Simulation summary

When Sn2GeSi [Fmm2] is calculated with DFT-PBEsol, the unit-cell volume (16 atoms) is 352.0 Å³.

When Ti3SnO8 [Immm] is calculated with MS-B86bl, the conventional cell volume (24 atoms) is 267.2 Å³.